Rb$_{2}$NaBAs$_{2}$ (C2/m) by r2SCAN+rVV10 => electron effective mass for density of states calculations 0.59 mₑ, N$_{C}$ (300 K) 1.1e+19 cm^-3, energy difference between the first and second conduction bands 0.50 eV, hole effective mass 1.9 mₑ, hole density-of-states effective mass 2.4 mₑ, hole effective density of states (Nv) at 300 K 9.3e+19 cm^-3
Mn$_{2}$Fe$_{3}$W(PO$_{4}$)$_{6}$ (R3) by r2SCAN+U => electron effective mass for density of states calculations 13 mₑ, N$_{C}$ (300 K) 1.2e+21 cm^-3, E(next same-spin CB) − E(lowest CB) 0.00 eV, energy offset to the CBM of the other spin channel 0.21 eV, hole density-of-states effective mass 16 mₑ, hole effective density of states (Nv) at 300 K 1.5e+21 cm^-3
europium fluorochloride (EuClF) (P4/nmm) by r²SCAN => electron effective mass for density of states calculations 0.32 mₑ, N$_{C}$ (300 K) 4.6e+18 cm^-3, E(next same-spin CB) − E(lowest CB) 0.35 eV, energy offset to the CBM of the other spin channel 0.50 eV, hole density-of-states effective mass 37 mₑ, hole effective density of states (Nv) at 300 K 5.6e+21 cm^-3
titanium tin tantalum oxide (Ti$_{2}$SnTaO$_{8}$) (Cmmm) by r2SCAN+U => electron effective mass for density of states calculations 20 mₑ, N$_{C}$ (300 K) 2.2e+21 cm^-3, E(next same-spin CB) − E(lowest CB) 0.00 eV, hole effective mass 6.4 mₑ, hole density-of-states effective mass 11 mₑ, hole effective density of states (Nv) at 300 K 9.3e+20 cm^-3
zinc cobalt fluoride (ZnCoF$_{6}$) (P$\bar{3}$1c) by r2SCAN+U => electron effective mass for density of states calculations 15 mₑ, N$_{C}$ (300 K) 1.4e+21 cm^-3, E(next same-spin CB) − E(lowest CB) 0.00 eV, hole effective mass 14 mₑ, hole density-of-states effective mass 12 mₑ, hole effective density of states (Nv) at 300 K 1.1e+21 cm^-3
SrP2O6 (C2/c) by r²SCAN => electron effective mass for density of states calculations 0.51 mₑ, N$_{C}$ (300 K) 9.2e+18 cm^-3, energy difference between the first and second conduction bands 1.64 eV, hole effective mass 6.6 mₑ, hole density-of-states effective mass 6.5 mₑ, hole effective density of states (Nv) at 300 K 4.2e+20 cm^-3
MnAl$_{2}$Br$_{2}$Cl$_{6}$ (C2/m) by r2SCAN+U+rVV10 => electron effective mass for density of states calculations 13 mₑ, N$_{C}$ (300 K) 1.2e+21 cm^-3, E(next same-spin CB) − E(lowest CB) 0.11 eV, hole effective mass 30 mₑ, hole density-of-states effective mass 13 mₑ, hole effective density of states (Nv) at 300 K 1.2e+21 cm^-3
cesium manganese palladium fluoride (Cs$_{4}$Mn$_{2}$PdF$_{12}$) (I4$_{1}$/amd) by r2SCAN+U => electron effective mass for density of states calculations 4.9 mₑ, N$_{C}$ (300 K) 2.7e+20 cm^-3, E(next same-spin CB) − E(lowest CB) 0.14 eV, hole effective mass 45 mₑ, hole density-of-states effective mass 18 mₑ, hole effective density of states (Nv) at 300 K 2e+21 cm^-3
silver nickel palladium fluoride (Ag$_{2}$NiPdF$_{6}$) (P$\bar{1}$) by r2SCAN+U => electron effective mass for density of states calculations 6.1 mₑ, N$_{C}$ (300 K) 3.8e+20 cm^-3, E(next same-spin CB) − E(lowest CB) 0.05 eV, energy offset to the CBM of the other spin channel 0.07 eV, hole effective mass 5.5 mₑ, hole density-of-states effective mass 7.4 mₑ
Ba$_{2}$Gd$_{2}$Si$_{4}$O$_{13}$ (C2/c) by r²SCAN => electron effective mass for density of states calculations 32 mₑ, N$_{C}$ (300 K) 4.5e+21 cm^-3, E(next same-spin CB) − E(lowest CB) 0.00 eV, hole effective mass 11 mₑ, hole density-of-states effective mass 9.4 mₑ, hole effective density of states (Nv) at 300 K 7.2e+20 cm^-3
C$_{10}$H$_{6}$F$_{4}$I$_{2}$N$_{2}$S (P$\bar{1}$) by r2SCAN+rVV10 => electron effective mass for density of states calculations 3.0 mₑ, N$_{C}$ (300 K) 1.3e+20 cm^-3, energy difference between the first and second conduction bands 0.37 eV, hole effective mass 5.4 mₑ, hole density-of-states effective mass 4.0 mₑ, hole effective density of states (Nv) at 300 K 2e+20 cm^-3
lanthanum gold sulfide (LaAu$_{5}$S$_{4}$) (P$\bar{1}$) by r²SCAN => electron effective mass for density of states calculations 0.75 mₑ, N$_{C}$ (300 K) 1.6e+19 cm^-3, energy difference between the first and second conduction bands 0.39 eV, hole effective mass 0.91 mₑ, hole density-of-states effective mass 2.0 mₑ, hole effective density of states (Nv) at 300 K 7.2e+19 cm^-3
lithium cobalt fluoride (Li$_{6}$CoF$_{8}$) (Fm$\bar{3}$m) by r2SCAN+U => electron effective mass for density of states calculations 33 mₑ, N$_{C}$ (300 K) 4.8e+21 cm^-3, E(next same-spin CB) − E(lowest CB) 1.37 eV, hole density-of-states effective mass 33 mₑ, hole effective density of states (Nv) at 300 K 4.8e+21 cm^-3, energy separation to the next valence band of the same spin 0.00 eV
sodium silver lanthanum chloride (NaAg$_{2}$LaCl$_{6}$) (R$\bar{3}$) by r2SCAN+rVV10 => electron effective mass for density of states calculations 2.5 mₑ, N$_{C}$ (300 K) 1e+20 cm^-3, energy difference between the first and second conduction bands 0.02 eV, hole effective mass 12 mₑ, hole density-of-states effective mass 25 mₑ, hole effective density of states (Nv) at 300 K 3.2e+21 cm^-3
Ba$_{3}$Mn$_{2}$V$_{4}$O$_{14}$F$_{2}$ (C2/m) by r2SCAN+U => electron effective mass for density of states calculations 7.0 mₑ, N$_{C}$ (300 K) 4.7e+20 cm^-3, E(next same-spin CB) − E(lowest CB) 0.00 eV, hole density-of-states effective mass 19 mₑ, hole effective density of states (Nv) at 300 K 2.1e+21 cm^-3, energy separation to the next valence band of the same spin 0.00 eV
Tl$_{2}$WI$_{2}$Cl$_{4}$ (C2/m) by r2SCAN+U+rVV10 => electron effective mass for density of states calculations 2.8 mₑ, N$_{C}$ (300 K) 1.2e+20 cm^-3, E(next same-spin CB) − E(lowest CB) 0.96 eV, hole effective mass 1.1 mₑ, hole density-of-states effective mass 2.1 mₑ, hole effective density of states (Nv) at 300 K 7.8e+19 cm^-3